Q: What does DD-RSH-CAM with spin-orbit coupling give for defect chalcopyrite CdIn2Te4?
A: The offset of the lowest direct gap above the band gap calculated with DD-RSH-CAM is 0.00 eV.

Task: estimate the DD-RSH-CAM with spin-orbit coupling result for M'-type YTaO4.
Answer: offset of the lowest direct gap above the band gap calculated with DD-RSH-CAM 0.45 eV

Task: estimate the DD-RSH-CAM with spin-orbit coupling result for Si2TeS2 (Cc).
Answer: offset of the lowest direct gap above the band gap calculated with DD-RSH-CAM 0.36 eV

Task: estimate the DD-RSH-CAM with spin-orbit coupling result for zinc blende CdTe.
Answer: offset of the lowest direct gap above the band gap calculated with DD-RSH-CAM 0.00 eV

Task: estimate the DD-RSH-CAM with spin-orbit coupling result for As4Se4 (P21/c).
Answer: offset of the lowest direct gap above the band gap calculated with DD-RSH-CAM 0.38 eV